Simulation summary

| Compound | Symmetry | System | Method | Result |
|---|---|---|---|---|
| trigonal Zn3CdS3Te | P3m1 | under uniaxial strain of -0.75% in the [1-100] direction | Stillinger-Weber (force field) | elastic strain energy 0.521 meV/atom; tension-positive uniaxial stress -0.942 GPa |
| perovskite lanthanum indate | - | - | r2SCAN shifted to the HSE06 gap | n (E ∥ a, λ = 589 nm) 2.10; b-axis refractive index at 589 nm 2.07; refractive index along the c axis at 589 nm 2.10 |
| tetragonal CuV | P4/mmm | - | M11-L | density of states within about 0.2 eV of the Fermi energy 1.277 states/eV per atom; average Fermi velocity 3.323 10⁵ m/s |
| cubic RhIn7GeO8 | F-43m | - | DFT (r2SCAN) | stiffness coefficient c11 235 GPa; stiffness coefficient c12 76.6 GPa; stiffness coefficient c44 38.6 GPa |
| monoclinic CH4LaNaO7P2 | P2_1/c | - | r2SCAN+rVV10 | mass density 3.40 g/cc |
| tetragonal ZnAg3La | I4mm | - | DFT (r2SCAN) | volume-normalized absorption cross section of a small nanosphere in water (400–700 nm) 31 μm²/μm³; volume-normalized absorption cross section of a small nanosphere in water (700–1350 nm) 3.8 μm²/μm³ |
| tetragonal Mg2Ca2Sr | P4/mbm | - | DFT (r2SCAN) | average Bader volume per Sr atom 27.9 Å3; average Bader volume per Ca atom 19.9 Å3; average Bader volume per Mg atom 54.3 Å3 |
| tetragonal CdRb2CsBr5 | I4/mcm | - | hybrid DFT (HSE06) | theoretical minimum direct band gap 4.25 eV; theoretical band-gap energy (incl. SOC) 4.07 eV |